DFT results

r²SCAN+rVV10 with HSE06 band edges gives the F_Se defect in chalcopyrite silver indium selenide (remark: further charges may be stable) a (+/0) CTL above the VBM of 0.92 eV and a (+/0) CTL below the CBM of 0.01 eV.

r²SCAN+U+rVV10 gives C5H18N2O21Se6V3 in P1 an elastic stiffness constant C24 of 2.8 GPa, an elastic stiffness constant C25 of 0.3 GPa, an elastic stiffness constant C26 of 7.8 GPa, an elastic stiffness constant C34 of -3.2 GPa, an elastic stiffness constant C35 of 4.6 GPa and an elastic stiffness constant C36 of -3.2 GPa.

r²SCAN shifted to the HSE06 gap predicts that PuNa2KO5 in Immm has a static index of refraction (electronic only) of 1.94, a high-frequency relative permittivity of 3.78, a refractive index n (λ = 589 nm) of 2.03, a long-wavelength Δn of 0.039, a birefringence Δn at 589 nm of 0.010 and an Abbe's number of 13.

r²SCAN shifted to the HSE06 gap predicts that Li2AcAlO4 in I-42m has an energy at which direct absorption first reaches 1 per micrometre of 6.03 eV, a calculated onset energy in excess of the band gap Eg of 0.15 eV, an energy at which direct absorption first reaches 10 per micrometre of 6.92 eV, a coefficient of direct absorption for 589 nm light of 0.00 per μm and an ideal PCE at 0.5 μm absorber thickness (direct transitions only) of 0.0 %.

hybrid DFT (HSE06) predicts that MnCu2K2Br6 in C2/m has a calculated direct gap Eg^dir of 3.03 eV.

PBE0 predicts that a neutral Zn vacancy (site 1 of 3) in Cd3Zn3S5Se in P1 (24-atom cell) (remark: doubtful: the moment doesn't fit the electron count, so bands are partly filled on this k-mesh) has a calculated largest energy gap near the Fermi level of 1.654 eV, a calculated HOMO-LUMO energy gap ΔEHL of 0.000 eV, a total spin moment ms of the cell of 1 Bohr magnetons and a largest atomic spin magnetic moment of 0.272 Bohr magnetons.

DFT (r2SCAN) gives Ir4FeY2B4 in Fmmm an unsigned quadrupole coupling constant (QCC) of B of 0.893 MHz and a highest ν_NQR(B) of 0.496 MHz.

DD-RSH-CAM gives F on O's site in hexagonal Li2O2 in P63/mmc (remark: further charges may be stable) a (0/−) CTL above the VBM of 3.47 eV and a (0/−) CTL below the CBM of 3.86 eV.